- Sr2RhAl in R3m: DFT-PBEsol (remark: doubtful) c-axis unscreened plasma energy 3.314 eV
- BaAu2Ga in R-3m, rhombohedral: DFT-r2SCAN (remark: doubtful) c-axis unscreened plasma energy 2.122 eV, bulk resistivity × MFP, c direction 68.66 10⁻¹⁶ Ω m²